GaAl4P2As3 (I-4m2, No. 119) by PET-OMat-S (machine-learned potential) → unit cell volume 449.0 Å³, number of atoms in the cell 20
cyclohexasulfur (S) by SevenNet-l3i5+D3(BJ) (machine-learned potential) (remark: doubtful: it relaxed to a cell whose proportions differ from the given one's by over 8%) → unit cell volume (hexagonal axes, 18 atoms) 397.5 Å³
BaAl4Se7 (Pc, No. 7) by BEEF-vdW → unit cell volume 665.3 Å³, number of formula units Z 2
Ti3Ni3GeSi2 (P-62m, No. 189) by DFT (PBEsol) → unit cell volume (Z = 1) 117.6 Å³
Pb6IrO12 (R-3, No. 148) by DFT (r2SCAN) → unit cell volume (hexagonal axes, 57 atoms) 802.0 Å³, volume per atom 14.07 Å³
LuAsS (Pnma) by DFT (PBE) → unit cell volume 238.9 Å³, number of formula units Z 4
ilmenite-type ZnTiO3 (R-3) by SevenNet-0 (machine-learned potential) → unit cell volume (hexagonal axes, 30 atoms) 320.7 Å³
Ti2RhAl3 (Pmm2, No. 25) by DFT (PBEsol) → unit cell volume 180.1 Å³, number of formula units Z 2
Cs2PtH6 (Fm-3m, No. 225) by mBEEF → unit cell volume (36 atoms) 752.2 Å³, volume per atom 20.90 Å³
TiW2 (C2/m) by DFT (PBE) → unit cell volume 193.3 Å³, number of atoms in the cell 12
WMoO4 (P-6m2, No. 187) by PET-MAD-S 1.6+D3(BJ) (machine-learned potential) → unit cell volume 69.59 Å³, number of atoms in the cell 6
Zr4Rh4Sb3As (P-43m, No. 215) by DFT (r2SCAN) → unit cell volume (12 atoms) 243.7 Å³, volume per atom 20.31 Å³
Y3Sc2InN6 (P4/mmm, No. 123) by DFT (PBEsol) → unit cell volume 156.9 Å³, number of atoms in the cell 12
PdPtAl4 (P4/mmm, No. 123) by SCAN+rVV10 → unit cell volume (6 atoms) 100.3 Å³, volume per atom 16.71 Å³
CSe2 (P4_2/mnm, No. 136) by r2SCAN+D3(BJ) → unit cell volume (6 atoms) 184.0 Å³
PF3 (Cmc2_1, No. 36) by r2SCAN+rVV10 → unit cell volume 254.6 Å³, number of atoms in the cell 16
HfTi2Te6 (P-31m, No. 162) by rev-vdW-DF2 → unit cell volume (Z = 1) 248.6 Å³
NbSe2I2 (C2/m) by r2SCAN+D4 → unit cell volume (Z = 4) 617.6 Å³, volume per atom 30.88 Å³
Sr8Ca7PdO16 (P-1, No. 2) by DFT (r2SCAN) → unit cell volume (Z = 1) 496.0 Å³
ReMn2Si (Fm-3m) by DFT (PBEsol) → unit cell volume (Z = 4) 185.5 Å³, volume per atom 11.60 Å³
OsPt5 (Cmmm, No. 65) by HISS → unit cell volume 177.0 Å³, number of atoms in the cell 12
GeSi4C (Cm, No. 8) by PET-MAD-S 1.6 (machine-learned potential) → unit cell volume 200.4 Å³, number of formula units Z 2
GaS (P-6m2, No. 187) by PBE+D3 → unit cell volume (Z = 4) 173.2 Å³
MgVBe2 (P3m1, No. 156) by DFT (r2SCAN) → unit cell volume 209.1 Å³, number of atoms in the cell 16